Computed values

CsTaS3 (space group P63mc, no. 186)
functional: DFT (r2SCAN)
unit cell volume: 287.6 Å³
number of atoms in the cell: 10
volume per atom: 28.76 Å³

Ti3Ga5 (space group Pmmm, no. 47)
functional: TM
unit cell volume: 121.1 Å³
number of atoms in the cell: 8
volume per atom: 15.13 Å³

Nb2IrSi2 (space group P4/mbm, no. 127)
functional: r2SCAN+SOC
unit cell volume: 151.0 Å³
number of formula units Z: 2

IrRh3 (space group Pm-3m)
functional: PET-OMAD-S (machine-learned potential)
unit cell volume (Z = 1): 54.50 Å³

K3As7 (space group P-3)
functional: r2SCAN+rVV10
unit cell volume: 672.4 Å³
number of atoms in the cell: 20

AlB2-type YB2 (space group P6/mmm)
functional: PBE+D3
unit cell volume: 35.37 Å³
number of atoms in the cell: 3

Ru3GaAl2 (space group Cmmm, no. 65)
functional: SevenNet-0 (machine-learned potential)
unit cell volume: 164.7 Å³
number of atoms in the cell: 12

(S4)(AsF6)2 (space group P-1)
functional: r2SCAN+D4
unit cell volume (18 atoms): 262.3 Å³

Zr6AlGe (space group Fm-3m, no. 225)
functional: DFT (r2SCAN)
unit cell volume: 659.5 Å³
number of atoms in the cell: 32

FeCu3Al6 (space group P3m1)
functional: DFT (r2SCAN)
unit cell volume (10 atoms): 143.6 Å³

ZnCd2S3 (space group Cmc21, no. 36)
functional: r2SCAN+D3(BJ)
unit cell volume: 549.9 Å³
number of formula units Z: 4

Pb4OSe3 (space group P4/nmm, no. 129)
functional: r2SCAN+rVV10
unit cell volume (Z = 2): 439.2 Å³

europous fluoride (space group Pnma, no. 62)
functional: DFT (r2SCAN)
unit cell volume (Z = 4): 176.4 Å³

MnTaMoIr (space group P42/mmc)
functional: DFT (r2SCAN)
remark: doubtful
unit cell volume (Z = 2): 122.2 Å³

Ga5Sb2As3 (space group Cm, no. 8)
functional: PET-OMAD-S (machine-learned potential)
unit cell volume: 497.5 Å³
number of formula units Z: 2
volume per atom: 24.88 Å³

Nb3WS8 (space group R-3m)
functional: BEEF-vdW
unit cell volume (hexagonal axes): 746.8 Å³
number of formula units Z: 3

ErPt2 Laves phase
functional: rev-vdW-DF2
unit cell volume (Z = 8): 440.4 Å³

VIr3 (space group Pm-3m, no. 221)
functional: WC
unit cell volume (4 atoms): 55.06 Å³

LaPdGa (space group C2/m)
functional: r2SCAN+rVV10
unit cell volume: 260.7 Å³
number of formula units Z: 4
volume per atom: 21.73 Å³

CsAgCaH4 (space group I4mm, no. 107)
functional: PET-OMAD-S+D3(BJ) (machine-learned potential)
remark: doubtful: it relaxed to a cell whose proportions differ from the given one's by over 8%
unit cell volume: 231.4 Å³
number of atoms in the cell: 14

YSc2Hf3N6 (space group C2/m, no. 12)
functional: DFT-PBEsol
unit cell volume: 281.1 Å³
number of atoms in the cell: 24
volume per atom: 11.71 Å³

CuIr7 (space group Fm-3m)
functional: DFT-PBEsol
unit cell volume (Z = 4): 442.3 Å³

Re3MoO12 (space group Im-3m, no. 229)
functional: PET-OMAD-S (machine-learned potential)
unit cell volume (Z = 2): 424.7 Å³

TiSnO4 (space group Cmmm, no. 65)
functional: r2SCAN+rVV10
unit cell volume: 134.2 Å³
number of atoms in the cell: 12